{"formula": "IrRu7", "sg": "P4/mmm", "xc": "PBEsol+DMFT", "linear specific heat coefficient γ [mJ/(mol K²)]": 90.80}